First-principles data

When CsYNiCl6 (space group P312) is calculated with r2SCAN+U+rVV10, the calculated band gap is 3.6 eV.
When RbMg3CdP3 (space group Pmm2) (in the CsMg3CdP3 lattice) is calculated with PBEsol, the electron effective mass is 0.38 electron masses.
When Ca2Ir2ZnAl3 (space group Cm) is calculated with r2SCAN, the elastic constant (C11) is 87.8 GPa, the elastic constant (C12) is 20.2 GPa, the elastic constant (C13) is 26.9 GPa, the elastic constant (C22) is 112 GPa, the elastic constant (C23) is 70.5 GPa and the elastic constant (C33) is 115 GPa.
When TiPt14Cu (space group P4/mmm) is calculated with r2SCAN, the nearest neighbours (Ti–Pt) is 2.72 Å, the nearest neighbours (Pt–Cu) is 2.73 Å and the nearest neighbours (Pt–Pt) is 2.73 Å.
We ran HSE06 on AuCuGa2O4 (space group P-6m2) and found that its volume is 12 Å³ per atom.
We ran r2SCAN+rVV10 on Sr8Sb5Te (space group I-4) and found that its calculated band gap is 0.0 eV.
We ran r2SCAN on RbYSiO4 (space group P21/m) and found that its distance to the next valence band is 0.12 eV.
We ran r2SCAN on a vacant Sb site neighboring a Ga antisite on the Sb site (VSb–GaSb) in gallium antimonide-I (remark: Ga_Sb–v_Sb(-3) can rearrange into a lower defect; the host may rearrange around Ga_Sb–v_Sb(-3); Ga_Sb–v_Sb can rearrange into a lower defect; v_Sb(-1) can rearrange into a lower defect; v_Sb can rearrange into a lower defect) and found that its binding energy (positive if they attract) (Ga_Sb(-2) + v_Sb(-1) → Ga_Sb–v_Sb(-3)) is 0.10 eV.
When a substitutional W impurity at the Hf site neighboring a substitutional F impurity at the O site (WHf–FO) in HZO (space group Pc) (alloy with ordered site occupancy) is calculated with r2SCAN (remark: some electrons of F_O–W_Hf(-2) may be the host's own), the transition level above valence band (-1/-2) is 4.02 eV.
When CdZnSi2As4 (space group I-4) is calculated with r2SCAN, the electron mass (in the ab plane) is 0.11 m_e and the electron mass (along c) is 0.12 m_e.
When HfPt2Se4Te2 (space group P-3m1) is calculated with PBEsol (remark: doubtful: it includes the strain energy of another functional's geometry), the formation energy is -0.7 eV per atom.
We ran r2SCAN on VB3 (space group R-3m) and found that its lowest optical phonon at the zone centre (negative if imaginary) is 295.4 cm⁻¹.
We ran r2SCAN+rVV10 on Y4CuAt5 (space group C2/m) and found that its states at Fermi level with spin-orbit coupling is 0.33 per eV per atom.
When K2AuInCl6 (space group P1) is calculated with r2SCAN + SOC, the r2SCAN gap with the coupling is 3.04 eV.
We ran r2SCAN on TmFe6Sn6 (space group P6/mmm) and found that its wavelength (dip in reflectance) is 470 nm and its reflectance (dip in reflectance) is 47 %.
We ran r2SCAN on rutile niobium dioxide and found that its formation energy is -2.7 eV per atom. In the lab, it shows a formation enthalpy of -797 kJ/mol (rutile type).